Computed values

- TlF (F-43m, cubic): PBE unit cell volume (Z = 4) 233.7 Å³, volume per atom 29.21 Å³
- HgCd3S2Se2 (Pmm2, orthorhombic): HSE06 unit cell volume 218.5 Å³, number of atoms in the cell 8
- Hf3ZrC2N2 (Pm, monoclinic): PET-MAD-S 1.6 (machine-learned potential) unit cell volume 97.77 Å³, number of formula units Z 1
- HfZrSe4 (P21/m, monoclinic): PBE unit cell volume 282.4 Å³, number of formula units Z 2, volume per atom 23.54 Å³
- NiAuF (Pmn21, orthorhombic): r2SCAN unit cell volume (6 atoms) 86.64 Å³
- LiBiSe2 (P4mm, tetragonal): PBE unit cell volume (Z = 1) 103.0 Å³, volume per atom 25.76 Å³
- Cs2Ni3S4 (Fmmm): PBEsol unit cell volume 845.6 Å³, number of formula units Z 4
- In3GaAlSb5 (Imm2): r2SCAN unit cell volume 653.6 Å³, number of formula units Z 2, volume per atom 32.68 Å³
- BeSO4 (F-43m, cubic): MACE-MPA-0 (machine-learned potential) unit cell volume (Z = 4) 360.2 Å³, volume per atom 15.01 Å³
- BaIrNiZn (R3m): r2SCAN+rVV10 unit cell volume (hexagonal axes, 12 atoms) 257.7 Å³
- W3Ge (Pm-3n, cubic): PBEsol unit cell volume (Z = 2) 121.0 Å³
- C2H6N4Se2 (P21/c, monoclinic): r2SCAN+D3(BJ)-ATM unit cell volume (Z = 2) 318.9 Å³